Simulation summary

## SnSe<sub>2</sub> (tin selenide) [#122]
r2SCAN+rVV10 and r2SCAN results
remark: signs depend on the cell's orientation
piezoelectric matrix element e<sub>14</sub> (stress-charge form): 0.00 C m⁻²
piezoelectric matrix element e<sub>36</sub> (stress-charge form): 0.18 C m⁻²

## CaLaFeCrO<sub>6</sub> [#7]
r2SCAN+U and HSE06 results
remark: signs depend on the cell's orientation
piezoelectric matrix element e<sub>11</sub> (stress-charge form): 0.26 C m⁻²
piezoelectric matrix element e<sub>12</sub> (stress-charge form): -0.61 C m⁻²
piezoelectric matrix element e<sub>13</sub> (stress-charge form): 0.14 C m⁻²
piezoelectric matrix element e<sub>15</sub> (stress-charge form): -0.07 C m⁻²
piezoelectric matrix element e<sub>24</sub> (stress-charge form): -0.20 C m⁻²
piezoelectric matrix element e<sub>26</sub> (stress-charge form): -0.25 C m⁻²

## SrMg<sub>3</sub>SnN<sub>4</sub> (strontium magnesium tin nitride) [#8]
r2SCAN results
remark: signs depend on the cell's orientation
piezoelectric matrix element e<sub>11</sub> (stress-charge form): 1.15 C m⁻²
piezoelectric matrix element e<sub>12</sub> (stress-charge form): 0.22 C m⁻²
piezoelectric matrix element e<sub>13</sub> (stress-charge form): -0.16 C m⁻²
piezoelectric matrix element e<sub>15</sub> (stress-charge form): -0.51 C m⁻²
piezoelectric matrix element e<sub>24</sub> (stress-charge form): 0.05 C m⁻²
piezoelectric matrix element e<sub>26</sub> (stress-charge form): 0.73 C m⁻²

## Ag<sub>2</sub>BeSnS<sub>4</sub> (silver beryllium tin sulfide) [#121]
r2SCAN results
remark: signs depend on the cell's orientation
piezoelectric matrix element e<sub>14</sub> (stress-charge form): 0.20 C m⁻²
piezoelectric matrix element e<sub>36</sub> (stress-charge form): 0.14 C m⁻²